Within DFT (r2SCAN), CrNi₂Pt (I4̄m2, #119) is found to have an interband contribution to ε2 at 3 eV of 18 and an interband contribution to ε2 at 5 eV of 5.9. Sc3Ni11Si4 (P63/mmc) was studied in DFT (r2SCAN), where its interband contribution to ε2 at 3 eV equals 11 and its interband contribution to ε2 at 5 eV equals 6.5. Zr4NbAl3 (P4/mmm) was studied in DFT (r2SCAN), where its interband contribution to ε2 at 3 eV equals 18 and its interband contribution to ε2 at 5 eV equals 8.1. Within DFT (r2SCAN), Mg₃Pd₇ (C2/m, #12) is found to have an interband contribution to ε2 at 3 eV of 9.9 and an interband contribution to ε2 at 5 eV of 4.9. Cu₂PtZn₈ (Imm2, #44) was studied in DFT (r2SCAN), where its interband contribution to ε2 at 3 eV equals 14 and its interband contribution to ε2 at 5 eV equals 4.6. Nb₅Pd₄Si₄ (I4/m, #87) was studied in DFT (r2SCAN), where its interband contribution to ε2 at 3 eV equals 15 and its interband contribution to ε2 at 5 eV equals 11. Within DFT (r2SCAN), Ge₂LaY (Amm2, #38) is found to have an interband contribution to ε2 at 0.5 eV of 25, an interband contribution to ε2 at 0.75 eV of 24, an interband contribution to ε2 at 1 eV of 22, an interband contribution to ε2 at 1.25 eV of 17, an interband contribution to ε2 at 1.5 eV of 14 and an interband contribution to ε2 at 2 eV of 15. Within DFT (r2SCAN), hexagonal perovskite Ba₃NaO₉Ru₂ is found to have an interband contribution to ε2 at 3 eV of 4.0 and an interband contribution to ε2 at 5 eV of 1.1. Within r2SCAN+rVV10, BaLaIr (P-3m1) is found to have an interband contribution to ε2 at 0.5 eV of 47, an interband contribution to ε2 at 0.75 eV of 25, an interband contribution to ε2 at 1 eV of 21, an interband contribution to ε2 at 1.25 eV of 13, an interband contribution to ε2 at 1.5 eV of 9.8 and an interband contribution to ε2 at 2 eV of 4.1. Nb₂S₆W (C2/m, #12) was studied in r2SCAN+rVV10, where its interband contribution to ε2 at 0.5 eV equals 13, its interband contribution to ε2 at 0.75 eV equals 8.9, its interband contribution to ε2 at 1 eV equals 8.2, its interband contribution to ε2 at 1.25 eV equals 9.6, its interband contribution to ε2 at 1.5 eV equals 8.5 and its interband contribution to ε2 at 2 eV equals 15. Within DFT (r2SCAN), Ir₄YZr (F4̄3m, #216) is found to have an interband contribution to ε2 at 0.5 eV of 62, an interband contribution to ε2 at 0.75 eV of 66, an interband contribution to ε2 at 1 eV of 61, an interband contribution to ε2 at 1.25 eV of 41, an interband contribution to ε2 at 1.5 eV of 37 and an interband contribution to ε2 at 2 eV of 46.